## SrIn3 in R-3m, #166
DFT (r2SCAN) results
volume: 31 Å³/atom

## Ca2MnO3(PO4) in Cm
r²SCAN+U results
electron density of states mass: 4.0 m_e
effective density of conduction states at 300 K: 2e+20 per cm³
distance to the next conduction band of its spin: 0.42 eV
hole mass: 33 m_e
hole density of states mass: 20 m_e
effective density of valence states at 300 K: 2.2e+21 per cm³

## K2NaCo(NO2)6 in Fm-3, #202
r²SCAN+U results
energy above hull: 99 meV/atom
density: 2.74 g/cm³

## Sr4Bi2S in Cmce
r²SCAN+rVV10 and r²SCAN results
strongest infrared line: 309 cm-1
strongest infrared line's intensity: 360 km/mol
total infrared intensity: 1806 km/mol
highest polar longitudinal frequency: 322 cm-1